DFT results

Calculations on HgInS [C2/m] with r²SCAN+rVV10 shifted to the HSE06 gap yield a long-wavelength limit of the optical refractive index n_∞ of 3.06, an ε_inf of 9.39, a real part of the complex refractive index at 589 nm of 3.92, a Δn(λ → ∞) of 0.508, a birefringence Δn at 589 nm of 1.279 and an optical absorption edge at 1 μm⁻¹ (direct transitions only) of 1.80 eV.